| Compound | Symmetry | Theory | N(E$_{F}$) [per eV per atom] |
|---|---|---|---|
| Sc2Hf2N3 | C2/m | DFT (r2SCAN) | 0.28 |
| K4UNp3S8 | R-3m | r2SCAN+rVV10 | 0.052 |
| monoclinic Au2 Ba2 Sb1 | C2/m, no. 12 | r2SCAN+rVV10 | 0.39 |
| tetragonal Gd1 Ge1 Os2 Si1 | I4mm, no. 107 | DFT (r2SCAN) | 0.55 |
| Fe2Co5Ir | I4/mmm | DFT (r2SCAN) | 0.64 |
| Pd4Cu7Au | P-3m1 | DFT (r2SCAN) | 0.31 |
| orthorhombic Bi2 In1 S4 | Pbam, no. 55 | DFT (r2SCAN) | 0.42 |
| hexagonal Al6 Ni1 Si2 | P$\bar{6}$2m, no. 189 | DFT (r2SCAN) | 0.33 |
| tetragonal Ag2 Sc1 Sr1 | P4/mmm, no. 123 | DFT (r2SCAN) | 0.90 |
| orthorhombic Co1 Ga3 Mg1 | Pnma, no. 62 | DFT (r2SCAN) | 0.55 |
| hexagonal Ca1 In1 Pd6 | P$\bar{6}$m2, no. 187 | DFT (r2SCAN) | 0.67 |
| rhombohedral Sn1 Y4 Zn3 | R$\bar{3}$m, no. 166 | DFT (r2SCAN) | 0.63 |
| tetragonal Ir1 Pd2 Pt1 | P4mm, no. 99 | DFT (r2SCAN) | 1.43 |
| orthorhombic Ga1 S4 Y6 | Cmcm, no. 63 | DFT (r2SCAN) | 0.49 |
| tetragonal Hf1 Sn1 Tc1 | I4/mmm, no. 139 | DFT (r2SCAN) | 0.36 |
| orthorhombic Nb1 Pd4 V1 | Pmmm, no. 47 | DFT (r2SCAN) | 0.64 |
| tetragonal Cd3 Zr5 | P4/mmm, no. 123 | DFT (r2SCAN) | 0.80 |
| orthorhombic In4 Ir1 Ni1 Sc2 | Amm2, no. 38 | DFT (r2SCAN) | 0.53 |
| orthorhombic Ba3 Mg9 Zn2 | Immm, no. 71 | DFT (r2SCAN) | 0.61 |
| tetragonal In5 Sr2 Zn3 | P$\bar{4}$m2, no. 115 | DFT (r2SCAN) | 0.31 |
| tetragonal Au1 In1 Zr2 | I4/mmm, no. 139 | DFT (r2SCAN) | 0.72 |
| orthorhombic La2 Mn1 Ru2 | Immm, no. 71 | DFT (r2SCAN) | 0.56 |
| monoclinic Ag1 Ba3 Rh1 | P2$_{1}$/m, no. 11 | DFT (r2SCAN) | 0.44 |
| rhombohedral Au1 Ni1 Sn6 | R$\bar{3}$, no. 148 | DFT (r2SCAN) | 0.43 |
| LaIrC2 | Amm2 | DFT (r2SCAN) | 0.17 |
| orthorhombic Pd1 Sc1 Zn2 | Cmcm, no. 63 | DFT (r2SCAN) | 0.53 |
| cubic Ni21 P6 Sn2 | Fm$\bar{3}$m, no. 225 | DFT (r2SCAN) | 0.23 |
| CrRh2Te4 | C2/m | DFT (r2SCAN) | 0.33 |
| tetragonal Al2 Si1 Ti1 | I4/mmm, no. 139 | DFT (r2SCAN) | 0.45 |
| monoclinic Co1 Cr2 Se6 Tl2 | C2/m, no. 12 | DFT (r2SCAN) | 0.32 |
| La4BBr5 | C2/m | r2SCAN+rVV10 | 0.49 |
| orthorhombic B3 Ni1 Ta1 | Cmcm, no. 63 | DFT (r2SCAN) | 0.39 |